{"compound": "YbCo2Al8", "space_group": "Pbam", "method": "r²SCAN", "λ_dip (reflectance) [nm]": 500, "reflectance at the dip [%]": 51}
{"compound": "NaEuTl2", "space_group": "Fm-3m", "method": "r²SCAN", "λ_dip (reflectance) [nm]": 410, "reflectance at the dip [%]": 52}
{"compound": "ordered TiTa0.5Nb0.5", "space_group": "Cmcm", "method": "r²SCAN", "λ_dip (reflectance) [nm]": 450, "reflectance at the dip [%]": 47}
{"compound": "CrUS3", "space_group": "Pnma", "method": "r²SCAN", "λ_dip (reflectance) [nm]": 560, "reflectance at the dip [%]": 24}
{"compound": "Re2N", "space_group": "P63/mmc", "method": "r²SCAN", "λ_dip (reflectance) [nm]": 390, "reflectance at the dip [%]": 47}
{"compound": "ZrNiPdSn", "space_group": "F-43m", "method": "r²SCAN", "λ_dip (reflectance) [nm]": 440, "reflectance at the dip [%]": 42}
{"compound": "Sc2RhCuIn4", "space_group": "Amm2", "method": "r²SCAN", "λ_dip (reflectance) [nm]": 570, "reflectance at the dip [%]": 46}
{"compound": "BaRh2In", "space_group": "P6_3/mmc", "method": "r²SCAN", "λ_dip (reflectance) [nm]": 650, "reflectance at the dip [%]": 43}
{"compound": "Mg3Ga4Al4", "space_group": "Immm", "method": "r²SCAN", "λ_dip (reflectance) [nm]": 610, "reflectance at the dip [%]": 67}
{"compound": "Ba2InBiP", "space_group": "P2_1/m", "method": "r2SCAN+rVV10", "λ_dip (reflectance) [nm]": 660, "reflectance at the dip [%]": 32}
{"compound": "SrCaCu2Ge2", "space_group": "P-3m1", "method": "r²SCAN", "λ_dip (reflectance) [nm]": 670, "reflectance at the dip [%]": 53}
{"compound": "LaYPt2", "space_group": "Amm2", "method": "r²SCAN", "λ_dip (reflectance) [nm]": 690, "reflectance at the dip [%]": 34}